Simulation summary

At the PBEsol level, HfTe in I4$_{1}$md, #109 shows a conventional cell volume of 182.3 Å³ and a number of formula units Z of 4.
According to PET-OMAD-S (machine-learned potential), Y$_{4}$SnGeSe$_{2}$ in P2/m, #10 has a conventional cell volume of 200.8 Å³ and a number of atoms in the cell of 8.
According to r2SCAN, niobium diboride in I4$_{1}$/amd, #141 has a conventional cell volume of 110.5 Å³ and a number of atoms in the cell of 12.
At the r2SCAN level, Ba$_{4}$ZrS$_{6}$ in R$\bar{3}$c, #167 shows a conventional cell volume (hexagonal axes, Z = 6) of 1905 Å³ and a volume per atom of 28.87 Å³.
According to PBEsol, HfTaMo$_{2}$Ge$_{2}$ in P4mm, #99 has a conventional cell volume of 98.32 Å³ and a number of atoms in the cell of 6.
According to PET-OMat-S (machine-learned potential), HfPt$_{2}$Ni in I4/mmm, #139 has a conventional cell volume (Z = 2) of 123.1 Å³.
At the PBE level, GaAl$_{2}$PAs$_{2}$ in P3m1, #156 shows a conventional cell volume of 135.9 Å³ and a number of atoms in the cell of 6.
At the PBEsol level, NbWSnP in Imm2, #44 shows a conventional cell volume (Z = 2) of 139.3 Å³.